With DFT (r2SCAN), we obtain for Y2C (space group R-3m) a unit-cell volume (hexagonal axes, 9 atoms) of 208.5 Å³.
Calculations on Rb₂Pb₂Te₃ (space group C2/c, No. 15) with r2SCAN+rVV10 yield a unit-cell volume (28 atoms) of 1132 Å³ and a volume per atom of 40.43 Å³.
With PET-OMat-S (machine-learned potential), we obtain for Sn₂PbSi₅ (space group Cmm2, No. 35) a unit-cell volume (Z = 2) of 419.5 Å³ and a volume per atom of 26.22 Å³.
Calculations on Mo₂InC (space group P-6m2, No. 187) with SCAN yield a unit-cell volume of 57.10 Å³ and a number of atoms in the cell of 4.
Calculations on Cm₃Pd₂Ga₅Al₄ (space group C2/m, No. 12) with DFT (r2SCAN) yield a unit-cell volume of 533.1 Å³ and a number of atoms in the cell of 28.
Calculations on BTaC₂ (space group P3m1, No. 156) with DFT (r2SCAN) yield a unit-cell volume (8 atoms) of 83.36 Å³ and a volume per atom of 10.42 Å³.
Calculations on Ba2Mg4Ge3 (space group P-62m) with DFT (r2SCAN) yield a unit-cell volume (Z = 4) of 933.8 Å³.
With DFT (r2SCAN), we obtain for Y₃CrPd₁₂ (space group P4/mmm, No. 123) a unit-cell volume of 265.4 Å³, a number of formula units Z of 1 and a volume per atom of 16.59 Å³.